Computed values

Q: What does first-order quasi-harmonic phonons in HSE06 (with r2SCAN's k-mesh correction) give for SnInCuSe₄ (space group I-4)?
A: The Reuss bulk modulus at 300 K by HSE06 is 28.2 GPa, the mean linear thermal expansion from 300 to 1000 K by HSE06 is 11.8 10⁻⁶/K, the mean linear thermal expansion at 300 K by HSE06 is 11.4 10⁻⁶/K, the mean Grüneisen parameter at 300 K by HSE06 is 0.69, the heat capacity at constant pressure at 300 K by HSE06 is 168.7 J/(mol K) and the thermal pressure coefficient at 300 K by HSE06 is 1.00 MPa/K.

Task: estimate the PBEsol+DMFT result for GaRhSc (space group Pnma).
Answer: electronic heat capacity coefficient γ 5.217 mJ/(mol K²)